First-principles data

With r2SCAN, we obtain for Cu2Mg(PO4)2 in P1 a mean phonon frequency ⟨ω⟩ for Cu atoms of 195 cm⁻¹, a mean phonon frequency ⟨ω⟩ for Mg atoms of 323 cm⁻¹, a mean phonon frequency ⟨ω⟩ for P atoms of 635 cm⁻¹ and a mean phonon frequency ⟨ω⟩ for O atoms of 526 cm⁻¹. Calculations on příbramite (CuSbSe2) with r2SCAN+rVV10 yield a mean phonon frequency ⟨ω⟩ for Cu atoms of 122 cm⁻¹, a mean phonon frequency ⟨ω⟩ for Sb atoms of 102 cm⁻¹ and a mean phonon frequency ⟨ω⟩ for Se atoms of 144 cm⁻¹. Calculations on BaSrSi in Pnma with r2SCAN yield a mean phonon frequency ⟨ω⟩ for Ba atoms of 64 cm⁻¹, a mean phonon frequency ⟨ω⟩ for Sr atoms of 101 cm⁻¹ and a mean phonon frequency ⟨ω⟩ for Si atoms of 176 cm⁻¹. Calculations on Zn3GaCr8S16 in R3m with r2SCAN yield a mean phonon frequency ⟨ω⟩ for Zn atoms of 149 cm⁻¹, a mean phonon frequency ⟨ω⟩ for Ga atoms of 171 cm⁻¹, a mean phonon frequency ⟨ω⟩ for Cr atoms of 237 cm⁻¹ and a mean phonon frequency ⟨ω⟩ for S atoms of 276 cm⁻¹.